First-principles data

r2SCAN+rVV10 predicts that amorphous Ag₂₅Ge₉Sb₁₄Te₅₂ (remark: a learned potential made the glass) has an isochoric specific heat capacity from harmonic phonons at 100 K of 0.179 J g⁻¹ K⁻¹, an isochoric specific heat capacity from harmonic phonons at 150 K of 0.196 J g⁻¹ K⁻¹, an isochoric specific heat capacity from harmonic phonons at 200 K of 0.203 J g⁻¹ K⁻¹, an isochoric specific heat capacity from harmonic phonons at 250 K of 0.207 J g⁻¹ K⁻¹, an isochoric specific heat capacity from harmonic phonons at 300 K of 0.209 J g⁻¹ K⁻¹ and an isochoric specific heat capacity from harmonic phonons at 400 K of 0.211 J g⁻¹ K⁻¹.
HSE predicts that TlAm2Cl6 in P-31m has a theoretical band gap in one spin channel of 5.51 eV.
HSE06 + SOC gives p-type transport in CuScSe₄Zr in Imma a maximum PF/τ at 300 K of 4.7 ×10¹⁰ W/(m K² s), a maximum PF/τ at 600 K of 15 ×10¹⁰ W/(m K² s) and a maximum PF/τ at 900 K of 32 ×10¹⁰ W/(m K² s).
Boltzmann equation in r2SCAN+U predicts that Ca₃O₄V in I4/mmm (temperature: 300) (remark: without scattering by spins) has a directionally averaged κL at 300 K (BTE, r2SCAN+U) of 18.69 W/mK, a smallest principal value of the lattice thermal conductivity tensor at 300 K from the Boltzmann transport equation with r²SCAN+U of 17.11 W/mK and a ratio of maximum to minimum directional lattice thermal conductivity at 300 K from the Boltzmann transport equation with r2SCAN+U of 1.14.
r2SCAN + SOC predicts that ordered CdSe₀.₅S₀.₅ in I-42d has a r2SCAN+SOC band gap of 1.23 eV.
HSE06 + SOC predicts that p-type transport in AgF₁₀PXe₂ in I4/mcm has a 900 K Seebeck coefficient when doped to 1e+18 carriers per cubic centimeter of 714 μV/K, a 900 K Seebeck coefficient when doped to 1e+19 carriers per cubic centimeter of 516 μV/K, a 900 K Seebeck coefficient when doped to 1e+20 carriers per cubic centimeter of 318 μV/K and a 900 K Seebeck coefficient when doped to 1e+21 carriers per cubic centimeter of 124 μV/K.
PET-OMat-S (machine-learned potential) gives BiInO₂ in P6₃/mmc (ε_biax = -3.6% in the (11-20) plane) (remark: without LO-TO splitting) a highest phonon wavenumber at q = 0 (without LO–TO splitting) of 564 1/cm.
r²SCAN gives InWZr₂ in P4/mmm a R at λ = 450 nm of 52 %, a R at λ = 550 nm of 50 %, a R at λ = 633 nm of 50 % and a R at λ = 650 nm of 50 %.
r2SCAN+U predicts that Ba₂F₁₁Mn₂Y in P3₂ has a spacing between the uppermost valence band and the next one of like spin of 0.00 eV and an energy spacing ΔE between the α- and β-spin valence-band tops of 0.30 eV.
r²SCAN predicts that Au₅InLa in I-4m2 has a bare plasma frequency ωpl of 4.65 eV, an rms electron group velocity at EF of 6.19 ×10⁵ m/s, a ρλ of 15.2 ×10⁻¹⁶ Ω m², a minimum plasma frequency of 4.49 eV, a largest principal plasma frequency of 4.95 eV and a resistivity–mean free path product along the best axis of 14.2 ×10⁻¹⁶ Ω m².
r²SCAN predicts that a slab model of the (100) surface of HfRhSi (~13 Å thick) has a density of states within about 0.2 eV of the Fermi energy of 0.545 states/eV per atom.
r²SCAN predicts that Co₄FeGa in C2/m has a number of electrons in occupied 4p states per Ga atom of 2.8 and an EF-referenced center of mass of the occupied Ga 4p partial DOS of -4.42 eV.